Simulation summary

r2SCAN+SOC gives Sr3As2 [I-42d] a spin splitting ΔEVB of 0.00 meV and a spin splitting of the conduction band of 0.00 meV.

r²SCAN gives Na2IrH5 [Pnma] an effective mass of holes in the b direction of 10 m0, a c-axis hole mass mh,c of 19 m0 and a m*h,a of 24 m0.

HSE06+SOC gives CaRu2As2 [I4/mmm] an undoped electrical conductivity over relaxation time along the a axis at 300 K of 290 ×10¹⁸ per Ω m s, an undoped electrical conductivity over relaxation time along the a axis at 600 K of 290 ×10¹⁸ per Ω m s, an undoped electrical conductivity over relaxation time along the a axis at 900 K of 290 ×10¹⁸ per Ω m s, an undoped conductivity σ along lattice vector c divided by scattering time τ at 300 K of 500 ×10¹⁸ per Ω m s, an undoped conductivity σ along lattice vector c divided by scattering time τ at 600 K of 500 ×10¹⁸ per Ω m s and an undoped conductivity σ along lattice vector c divided by scattering time τ at 900 K of 500 ×10¹⁸ per Ω m s.

r2SCAN+U gives β-NaFeO2 (at 300 K) a lattice heat conductivity of 8.1 W/(m·K), a lattice thermal conductivity κl in the absence of isotopic disorder of 8.1 W/(m·K), a κ_lat (grain size 100 nm) of 5.4 W/(m·K), a lattice thermal diffusivity (D_lat) of 3.3 mm²/s, a constant-volume volumetric heat capacity ρc_v of 2.43 MJ/(m³ K) and an anharmonic linewidth/frequency (heat-capacity-weighted, %) of 1.8.

r²SCAN predicts that SrS3 [Aea2] has a net magnetization of 0.00 μB/atom.

r2SCAN+rVV10 gives BiO(AsO4) [C2/c] a crystal density of 5.95 g cm⁻³, a formation energy with respect to competing phases of 226 meV/atom and an E_coh per atom of 3.91 eV atom⁻¹.

r²SCAN gives LaTa3O9 [Pnma] a Vzz(La) of 21.0 ×10²¹ V/m², an EFG asymmetry parameter η at the La site of 0.51, a La NQCC (absolute value) of 105 MHz and a frequency of the uppermost La NQR line of 21.8 MHz.

r²SCAN gives Sr2AgIn3 [Cm] an occupation n_4d per Ag atom of 9.8, a centroid of the occupied Ag 4d PDOS (EF = 0) of -4.85 eV, an occupation n_5s per In atom of 1.3, a centroid of the occupied In 5s PDOS (EF = 0) of -5.58 eV, an occupation n_5p per In atom of 2.6 and a centroid of the occupied In 5p PDOS (EF = 0) of -2.08 eV.